DFT results

DFT (r2SCAN) run on BaBi2Ni2 (space group C2/m, monoclinic) finished: reflectance (450 nm) = 37 %, reflectance (550 nm) = 38 %, reflectance (633 nm) = 40 %, reflectance (650 nm) = 42 %
r2SCAN+rVV10 with HSE06 band edges run on orpiment (As2S3) (space group P21/c), P on S's site, site 4e at 0.17 0.1 0.15 finished: zero phonon line (electron capture at charge 0) = 1.47 eV, relaxation energy (electron capture at charge 0) = 0.30 eV, mean phonon energy (electron capture at charge 0) = 29 meV, lower bound on the Huang Rhys factor (electron capture at charge 0) = 10.3, classical barrier to nonradiative capture (electron capture at charge 0) = 1.17 eV, emission peak if radiative (electron capture at charge 0) = 1.18 eV
DFT (r2SCAN) run on Ru2Si3Y3 (space group Cmcm, orthorhombic) finished: permittivity at 633 nm (ε1) = 4.2, permittivity at 633 nm (ε2) = 14
DFT (r2SCAN) run on Ti2Pd2AlSb (space group I-42d) finished: electron density of states mass = 1.4 m_e, effective density of conduction states at 300 K = 4.2e+19 per cm³, distance to the next conduction band = 0.00 eV, hole mass = 2.0 m_e, hole density of states mass = 8.2 m_e, effective density of valence states at 300 K = 5.9e+20 per cm³
r2SCAN+rVV10 with HSE06 band edges run on NaP15 (space group P-1), N on P's site, site 2i at 0.11 0.91 0.35, in the growth that favours it most finished: formation energy with Fermi level in mid gap = 0.95 eV
DFT (r2SCAN) run on AlCa4Si3 (space group Pmm2, orthorhombic) finished: field gradient Vzz (Al) = -0.93 ×10²¹ V/m², field gradient's asymmetry (Al) = 0.52, quadrupole coupling size (Al) = 3.29 MHz, highest NQR line (Al) = 0.942 MHz
r2SCAN+rVV10 run on IrSbSe4 (space group C2/m, monoclinic) finished: elastic constant (C11) = 42.9 GPa, elastic constant (C12) = 16.5 GPa, elastic constant (C13) = 36.1 GPa, elastic constant (C22) = 151 GPa, elastic constant (C23) = 39.3 GPa, elastic constant (C33) = 105 GPa
RPA@r2SCAN run on Ru3Ni (space group P-6m2) finished: formation energy = 0.06 eV/atom
DFT (r2SCAN) run on Cs3Rb2OsO6 (space group C2/m) finished: energy above hull = 6 meV/atom, cohesive energy = 3.87 eV/atom, density = 5.77 g/cm³, formation energy with spin-orbit coupling = -1.478 eV/atom
r2SCAN+rVV10 run on AcPSe (space group I4mm) finished: hole mass (in the ab plane) = 1.6 m_e
DFT (r2SCAN) run on LiBiCuO3 (space group P-1) finished: hole mass (at 3° from a) = 0.38 m_e, hole mass (at 2° from [01−1]) = 8.6 m_e
hybrid DFT (HSE06) run on SrLaIr (space group P21/m), Pt substituting for Ir, 1 in 8 finished: density of states within about 0.4 eV of the Fermi level = 0.452 states/eV per atom
DFT (r2SCAN) run on Cs2UTa3O12 (space group R-3m) finished: volume = 16.9 Å³/atom
r2SCAN+rVV10 run on CdCl6CsIn (space group P312, trigonal) finished: electron density of states mass = 0.71 m_e, effective density of conduction states at 300 K = 1.5e+19 per cm³, distance to the next conduction band = 1.09 eV, hole mass = 9.4 m_e, hole density of states mass = 19 m_e, effective density of valence states at 300 K = 2.1e+21 per cm³
DFT (r2SCAN) run on La2Pd3P (space group Fmmm) finished: interband ε2 (0.5 eV) = 40, interband ε2 (0.75 eV) = 29, interband ε2 (1 eV) = 26, interband ε2 (1.25 eV) = 26, interband ε2 (1.5 eV) = 22, interband ε2 (2 eV) = 16
DFT (r2SCAN) run on Ba2ILiO6 (space group Fm-3m, cubic) finished: energy above hull = 0.0 meV/atom, cohesive energy = 4.42 eV/atom, density = 6.08 g/cm³, formation energy with spin-orbit coupling = -2.011 eV/atom